20% GaSe-alloyed InSe:Cd (N_Cd = 10^16.9 cm⁻³, T<sub>growth</sub> = 650 °C, anion share = 1)
functional: HSE06 defect and phase energies in mass action
solute supersaturation Δμ: 0.0307 eV